According to r2SCAN+D3(BJ), Pt2SSe3 in Cm (at 2 GPa) has a lattice constant a of 11.73 Å, a lattice constant b of 3.685 Å, a lattice constant c of 6.378 Å, a density of 9.457 g/cm³, a mean distance to the nearest neighbour of 2.451 Å and a shortest distance from Pt to its first shell of neighbours of 2.401 Å.